DFT results

1. rhombohedral In3Te4 [No. 166]: rVV10 softest optical mode frequency at q = 0 (negative if unstable) 15.62 cm-1
2. monoclinic Cu3In3S8Ta2 [No. 5]: r²SCAN effective hole mass parallel to b 1.0 m₀, m_h* (⊥ ab plane) 7.3 m₀, hole mass along the a-axis 18 m₀
3. monoclinic P6S18Zn4 [No. 12], As(S) center, 4i site, fractional coordinates 0.4, 0, 0.12, growth regime where this defect forms most readily: r2SCAN+rVV10 with HSE06 band edges formation energy with the Fermi level at midgap 1.15 eV
4. tetragonal AlAu4Ti3 [No. 139], (100) slab, film thickness 11.0 Å: PBEsol mean NN distance 2.689 Å, slab thickness between the outermost nuclei 9.111 Å, minimum nearest-neighbour distance 2.639 Å
5. Ti3MoC4 [R-3m]: HSE06 formation energy from the elements -0.79 eV atom⁻¹
6. rhombohedral O12PtSc6 [No. 148], for T = 300 K: r²SCAN intragrain lattice thermal conductivity along a for a grain size of 100 nm 3.2 W/(m K), κ_L ∥ b (within one 100 nm grain) 3.2 W/(m K), phonon thermal conductivity in the c direction inside one 100 nm grain 3.6 W/(m K)
7. rhombohedral Cl6LaRb3 [No. 148], Se(Cl) center, 1 out of 18: HSE06 (remark: doubtful) largest on-site spin moment 0.755 Bohr magnetons
8. tetragonal BeC2CaO6 [No. 113]: G0W0 from r2SCAN, before the exciton calculated E_g (G0W0, no excitonic correction) 8.94 eV
9. Ca2Ag4F9 [C2/c]: HSE06 size of the largest magnetic moment inside any silver atomic sphere 0.26 Bohr magnetons
10. monoclinic Br8Sn2Zr [No. 12]: r2SCAN+rVV10 first-neighbor distance r(Zr–Br) 2.56 Å, first-neighbor distance r(Sn–Br) 2.69 Å
11. tetragonal BaCGa2Ru2 [No. 123]: r²SCAN ω_p 3.29 eV, square root of the mean-square Fermi velocity 5.30 ×10⁵ m/s, figure of merit ρ_0λ 25.3 ×10⁻¹⁶ Ω m², minimum plasma frequency 3.24 eV, Drude plasma energy (maximum over directions) 3.39 eV, resistivity × MFP along the best axis 24.9 ×10⁻¹⁶ Ω m²
12. monoclinic H3O5V2 [No. 8], (10-1) slab: r2SCAN+D4 (remark: may be polar) γ_surf 0.92 J m-2